DFT results

When SrNiBi2 [P4/nmm] is calculated with r²SCAN+rVV10, the energy above hull is 84 meV/atom, the cohesive energy is 3.45 eV/atom, the states at Fermi level is 0.63 per eV per atom, the unenhanced Sommerfeld coefficient is 5.92 mJ/(mol K²), the density is 8.63 g/cm³ and the formation energy with spin-orbit coupling is -0.447 eV/atom. We ran r2SCAN meta-GGA on La2MgIr4Sn3 [P-4m2] and found that its energy above hull is 37 meV/atom, its cohesive energy is 5.44 eV/atom, its states at Fermi level is 0.58 per eV per atom, its unenhanced Sommerfeld coefficient is 13.6 mJ/(mol K²), its density is 11 g/cm³ and its formation energy with spin-orbit coupling is -0.642 eV/atom. When Cr2CoIr5 [Amm2] is calculated with r2SCAN meta-GGA, the energy above hull is 56 meV/atom, the cohesive energy is 6.08 eV/atom, the states at Fermi level is 0.76 per eV per atom, the unenhanced Sommerfeld coefficient is 14.40 mJ/(mol K²), the density is 17.39 g/cm³ and the formation energy with spin-orbit coupling is -0.166 eV/atom. We ran r2SCAN meta-GGA on Ti8Bi [I4/mmm] and found that its energy above hull is 28 meV/atom, its cohesive energy is 4.47 eV/atom, its states at Fermi level is 1.02 per eV per atom, its unenhanced Sommerfeld coefficient is 21.60 mJ/(mol K²), its density is 6.05 g/cm³ and its formation energy with spin-orbit coupling is -0.043 eV/atom. When RhAs4 [P2_1/c] is calculated with r2SCAN meta-GGA, the energy above hull is 108 meV/atom, the cohesive energy is 3.67 eV/atom, the states at Fermi level is 0.19 per eV per atom, the unenhanced Sommerfeld coefficient is 2.25 mJ/(mol K²) and the density is 7.01 g/cm³. When Sc3InGa2 [P4/mmm] is calculated with r2SCAN meta-GGA, the energy above hull is 35 meV/atom, the cohesive energy is 3.97 eV/atom, the states at Fermi level is 0.56 per eV per atom, the unenhanced Sommerfeld coefficient is 7.98 mJ/(mol K²) and the density is 5.44 g/cm³. When Nd2ReC2 [Pnma] is calculated with r2SCAN meta-GGA (remark: 4f levels left out), the energy above hull is 0.0 meV/atom, the states at Fermi level is 0.38 per eV per atom, the unenhanced Sommerfeld coefficient is 4.50 mJ/(mol K²), the density is 9.03 g/cm³ and the formation energy with spin-orbit coupling is -0.388 eV/atom. We ran r2SCAN meta-GGA on Mg2RhAl6 [P-3m1] and found that its energy above hull is 80 meV/atom, its cohesive energy is 3.62 eV/atom, its states at Fermi level is 0.32 per eV per atom, its unenhanced Sommerfeld coefficient is 6.75 mJ/(mol K²) and its density is 3.31 g/cm³. We ran r²SCAN+U+rVV10 on CuMnBr4 [P2] and found that its energy above hull is 52 meV/atom, its states at Fermi level is 0.11 per eV per atom, its unenhanced Sommerfeld coefficient is 1.56 mJ/(mol K²) and its density is 4.78 g/cm³. We ran r2SCAN meta-GGA on Ru5Ir3 [Pmm2] and found that its energy above hull is 31 meV/atom, its cohesive energy is 6.63 eV/atom, its states at Fermi level is 0.80 per eV per atom, its unenhanced Sommerfeld coefficient is 14.96 mJ/(mol K²), its density is 16.32 g/cm³ and its formation energy with spin-orbit coupling is -0.027 eV/atom. We ran r2SCAN meta-GGA on Ca8InGa2 [Immm] and found that its energy above hull is 71 meV/atom, its cohesive energy is 2.55 eV/atom, its states at Fermi level is 0.30 per eV per atom, its unenhanced Sommerfeld coefficient is 7.8 mJ/(mol K²) and its density is 2.81 g/cm³. We ran r2SCAN meta-GGA on Sc2Zr2Co3 [I2_13] and found that its energy above hull is 193 meV/atom, its cohesive energy is 4.91 eV/atom, its states at Fermi level is 0.70 per eV per atom, its unenhanced Sommerfeld coefficient is 11.55 mJ/(mol K²) and its density is 6.19 g/cm³. We ran r²SCAN+rVV10 on AgSn2Sb3 [Cc] and found that its energy above hull is 73 meV/atom, its cohesive energy is 3.02 eV/atom, its states at Fermi level is 0.05 per eV per atom, its unenhanced Sommerfeld coefficient is 0.78 mJ/(mol K²), its density is 5.86 g/cm³ and its formation energy with spin-orbit coupling is 0.064 eV/atom. When MnCo4Ga3 [Pmmm] is calculated with r2SCAN meta-GGA, the energy above hull is 8 meV/atom, the cohesive energy is 4.04 eV/atom, the states at Fermi level is 0.35 per eV per atom, the unenhanced Sommerfeld coefficient is 6.56 mJ/(mol K²) and the density is 8.83 g/cm³. We ran r2SCAN meta-GGA on YSc2Ag3 [P4/mmm] and found that its energy above hull is 8 meV/atom, its cohesive energy is 3.74 eV/atom, its states at Fermi level is 0.67 per eV per atom, its unenhanced Sommerfeld coefficient is 9.42 mJ/(mol K²) and its density is 6.58 g/cm³. When Ba2ZnSn3 [Fmmm] is calculated with r2SCAN meta-GGA, the energy above hull is 27 meV/atom, the cohesive energy is 3.20 eV/atom, the states at Fermi level is 0.45 per eV per atom, the unenhanced Sommerfeld coefficient is 6.30 mJ/(mol K²), the density is 5.74 g/cm³ and the formation energy with spin-orbit coupling is -0.646 eV/atom. We ran r2SCAN meta-GGA on ZrTiPd2Cu2In2 [P-4m2] and found that its energy above hull is 11 meV/atom, its cohesive energy is 4.36 eV/atom, its states at Fermi level is 0.42 per eV per atom, its unenhanced Sommerfeld coefficient is 8.00 mJ/(mol K²) and its density is 8.96 g/cm³. We ran r2SCAN meta-GGA on Hf3Ni2Si4 [C2/m] and found that its energy above hull is 26 meV/atom, its cohesive energy is 6.02 eV/atom, its states at Fermi level is 0.31 per eV per atom, its unenhanced Sommerfeld coefficient is 6.66 mJ/(mol K²), its density is 9.49 g/cm³ and its formation energy with spin-orbit coupling is -0.793 eV/atom. When Au12Zn5Al2 [C2/m] is calculated with r2SCAN meta-GGA, the energy above hull is 20 meV/atom, the cohesive energy is 3.14 eV/atom, the states at Fermi level is 0.25 per eV per atom, the unenhanced Sommerfeld coefficient is 11.2 mJ/(mol K²), the density is 14.23 g/cm³ and the formation energy with spin-orbit coupling is -0.228 eV/atom. We ran r2SCAN meta-GGA on HfZrTi [P6_3/mmc] and found that its energy above hull is 16 meV/atom, its cohesive energy is 5.59 eV/atom, its states at Fermi level is 0.74 per eV per atom, its unenhanced Sommerfeld coefficient is 5.22 mJ/(mol K²), its density is 8.43 g/cm³ and its formation energy with spin-orbit coupling is -0.011 eV/atom. When Ag2AuV3S6 [P-62m] is calculated with r2SCAN meta-GGA, the energy above hull is 1 meV/atom, the cohesive energy is 4.23 eV/atom, the states at Fermi level is 0.06 per eV per atom, the unenhanced Sommerfeld coefficient is 1.8 mJ/(mol K²), the density is 6.06 g/cm³ and the formation energy with spin-orbit coupling is -0.822 eV/atom. We ran r2SCAN meta-GGA on U4TiO4Se4 [C2/m] and found that its energy above hull is 2 meV/atom, its cohesive energy is 6.27 eV/atom, its states at Fermi level is 0.62 per eV per atom, its unenhanced Sommerfeld coefficient is 19.0 mJ/(mol K²), its density is 8.69 g/cm³ and its formation energy with spin-orbit coupling is -2.554 eV/atom. We ran r2SCAN meta-GGA on VNi4Pt3 [I4/mmm] and found that its energy above hull is 72 meV/atom, its cohesive energy is 5.26 eV/atom, its states at Fermi level is 0.78 per eV per atom, its unenhanced Sommerfeld coefficient is 14.72 mJ/(mol K²), its density is 14.31 g/cm³ and its formation energy with spin-orbit coupling is -0.219 eV/atom. We ran r2SCAN meta-GGA on TiNiP2 [P4/nmm] and found that its energy above hull is 74 meV/atom, its cohesive energy is 4.87 eV/atom, its states at Fermi level is 0.25 per eV per atom, its unenhanced Sommerfeld coefficient is 2.36 mJ/(mol K²) and its density is 5.39 g/cm³. When ScMg2Ag8 [C2/m] is calculated with r2SCAN meta-GGA, the energy above hull is 24 meV/atom, the cohesive energy is 2.91 eV/atom, the states at Fermi level is 0.31 per eV per atom, the unenhanced Sommerfeld coefficient is 8.1 mJ/(mol K²) and the density is 8.15 g/cm³. We ran r2SCAN meta-GGA on Ca4In5 [P6_3/mmc] and found that its energy above hull is 143 meV/atom, its cohesive energy is 2.70 eV/atom, its states at Fermi level is 0.50 per eV per atom, its unenhanced Sommerfeld coefficient is 10.53 mJ/(mol K²) and its density is 4.52 g/cm³. When CoPt2 [Cmcm] is calculated with r2SCAN meta-GGA, the energy above hull is 114 meV/atom, the cohesive energy is 5.40 eV/atom, the states at Fermi level is 0.95 per eV per atom, the unenhanced Sommerfeld coefficient is 6.72 mJ/(mol K²), the density is 17.53 g/cm³ and the formation energy with spin-orbit coupling is -0.025 eV/atom. We ran r2SCAN meta-GGA on MgCu8 [I4/mmm] and found that its energy above hull is 34 meV/atom, its cohesive energy is 3.66 eV/atom, its states at Fermi level is 0.28 per eV per atom, its unenhanced Sommerfeld coefficient is 5.94 mJ/(mol K²) and its density is 8.14 g/cm³. When MnFePt6 [P4/mmm] is calculated with r2SCAN meta-GGA, the energy above hull is 0.0 meV/atom, the cohesive energy is 5.66 eV/atom, the states at Fermi level is 0.62 per eV per atom, the unenhanced Sommerfeld coefficient is 11.68 mJ/(mol K²), the density is 17.93 g/cm³ and the formation energy with spin-orbit coupling is -0.390 eV/atom. When PbFe2PaO8 [I-4m2] is calculated with r²SCAN+U, the energy above hull is 181 meV/atom, the states at Fermi level is 0.37 per eV per atom, the unenhanced Sommerfeld coefficient is 10.4 mJ/(mol K²), the density is 7.10 g/cm³ and the formation energy with spin-orbit coupling is -1.937 eV/atom. When ScZr12Zn3 [P4/mmm] is calculated with r2SCAN meta-GGA, the energy above hull is 61 meV/atom, the cohesive energy is 4.87 eV/atom, the states at Fermi level is 0.95 per eV per atom, the unenhanced Sommerfeld coefficient is 35.8 mJ/(mol K²) and the density is 6.53 g/cm³. When Sc2Pt3Sn [P-3m1] is calculated with r2SCAN meta-GGA, the energy above hull is 91 meV/atom, the cohesive energy is 5.80 eV/atom, the states at Fermi level is 0.47 per eV per atom, the unenhanced Sommerfeld coefficient is 6.60 mJ/(mol K²), the density is 12.34 g/cm³ and the formation energy with spin-orbit coupling is -1.032 eV/atom.